Computed values

[r²SCAN+U] ScMnLiCl6 (No. 163): Curie–Weiss temperature = -4.5 K
[r²SCAN+U] MnSr2O4 (No. 14): Curie–Weiss temperature = -0.049 K
[r²SCAN] SnMnCu2SeS3 (No. 8): Curie–Weiss temperature = -59 K
[r²SCAN] Y2Ru3Ge (R-3m): Curie–Weiss temperature = 719 K
[r²SCAN] BaNbB2O6 (No. 148): Curie–Weiss temperature = -4.2 K
[r²SCAN] CaAg2AlF8 (P2/m): Curie–Weiss temperature = 351 K
[r²SCAN+U] Mn3Ta2O8 (I41/a): Curie–Weiss temperature = -85 K
[r²SCAN] MgCo5Al4 (P4/mmm): Curie–Weiss temperature = -201 K